{"formula": "MgCdS2", "sg": "P-4m2", "case": "holes", "xc": "HSE06 + spin-orbit coupling", "peak relaxation-time-normalized power factor at 300 K [×10¹⁰ W/(m K² s)]": 17, "peak relaxation-time-normalized power factor at 600 K [×10¹⁰ W/(m K² s)]": 53, "peak relaxation-time-normalized power factor at 900 K [×10¹⁰ W/(m K² s)]": 84}
{"formula": "BiCoSbO6", "sg": "P42nm, #102", "case": "at a temperature of 600 K", "xc": "r2SCAN+U", "lattice thermal conductivity κL [W m-1 K-1]": 6.4, "κ_lat without phonon-isotope scattering [W m-1 K-1]": 6.4, "κL at 100 nm grain size [W m-1 K-1]": 4.5, "lattice thermal diffusivity αL [mm²/s]": 2.0, "isochoric heat capacity Cv [MJ/(m³ K)]": 3.20, "heat-capacity-weighted anharmonic linewidth-to-frequency ratio in percent": 2.7}
{"formula": "film of W2C(010) (Pbcn) on Pd5B2(11-1) (C2/c)", "xc": "r2SCAN+rVV10", "work of separation [J/m2]": 3.78, "shortest interatomic distance across the interface [Å]": 1.58, "work function difference (W2C minus Pd5B2) [eV]": -0.07}
{"formula": "KF·2H2O", "sg": "Pmc21, #26", "xc": "r2SCAN+rVV10", "formation energy [eV/atom]": -1.55, "measured": "formation enthalpy = -277 kcal/mol for KF(H2O)2 (298 K)"}
{"formula": "La2Au4Zn3Ge", "sg": "P-4m2, #115", "xc": "r2SCAN", "modulus of rigidity [GPa]": 19.6, "Young's modulus E [GPa]": 55.2, "lateral contraction ratio ν": 0.41, "density [g/cm3]": 10.7, "inverse volume compressibility [GPa]": 96.9, "universal anisotropy factor AU": 1.1}
{"formula": "cesium hexachlororuthenate(IV)", "sg": "Fm-3m, #225", "xc": "PBEsol+SOC", "net magnetic moment μ [μ_B/atom]": 0.22}
{"formula": "Ca10Al6Si13N30", "sg": "P1", "xc": "derived from r2SCAN and from diffusion Monte Carlo on cohesion (with LDA's fixed nodes)", "volumetric cohesive energy E_coh/V calculated with diffusion QMC [eV/Å³]": 0.479}
{"formula": "HfAu3", "sg": "Pmmn, #59", "xc": "r2SCAN", "R at λ = 450 nm [%]": 46, "R at λ = 550 nm [%]": 49, "R at λ = 633 nm [%]": 54, "R at λ = 650 nm [%]": 55}
{"formula": "CaYO2Cl", "sg": "C2/m", "case": "(010) surface, 7.9 Å film", "xc": "r2SCAN", "E_vac − E_CBM [eV]": 1.26}
{"formula": "K2PdClBr3", "sg": "Amm2, #38", "xc": "PBEsol", "theoretical bandgap energy [eV]": 1.22}
{"formula": "film of CsF(100) (Fm-3m) on CsPbF3(100) (Pm-3m)", "xc": "r2SCAN+rVV10", "work of separation [J/m2]": 0.288, "shortest interatomic distance across the interface [Å]": 2.91, "interfacial dipole [eV]": -0.347}
{"formula": "germanium disulfide", "sg": "I-42d, #122", "case": "P = 4 GPa", "xc": "PBEsol", "minimum optical phonon frequency ω_min at the Γ point (imaginary modes negative) [1/cm]": 101.5, "average lattice thermal conductivity at 300 K [W m-1 K-1]": 4.575, "basal-plane (⊥ c) lattice thermal conductivity at T = 300 K [W m-1 K-1]": 3.547, "c-axis component of the lattice thermal conductivity tensor at 300 K [W m-1 K-1]": 6.630, "mean phonon thermal conductivity κph at 300 K, excluding phonon-isotope scattering [W m-1 K-1]": 4.720}
{"formula": "La2Ni4Sn3Sb", "sg": "P-4m2", "xc": "r2SCAN", "CIELAB lightness L*": 73, "a* value": 2, "yellowness (b*)": 8, "CIELAB chroma C*": 8}
{"formula": "V2MnCo9", "sg": "P4/mmm, #123", "xc": "PBEsol", "stiffness matrix element C13 [GPa]": 192.8, "stiffness matrix element C33 [GPa]": 420.8, "stiffness matrix element C44 [GPa]": 218.2, "maximum local spin moment [μB]": 1.913, "VRH Poisson's ratio": 0.240}
{"formula": "BaSnGeO5", "sg": "C2/c, #15", "case": "negative charge carriers (e⁻)", "xc": "r2SCAN + spin-orbit coupling", "peak relaxation-time-normalized power factor at 300 K [×10¹⁰ W/(m K² s)]": 2.4, "peak relaxation-time-normalized power factor at 600 K [×10¹⁰ W/(m K² s)]": 6.8, "peak relaxation-time-normalized power factor at 900 K [×10¹⁰ W/(m K² s)]": 12}
{"formula": "RbNdTa2O6", "sg": "P1", "xc": "r2SCAN", "formation energy [eV/atom]": -2.98}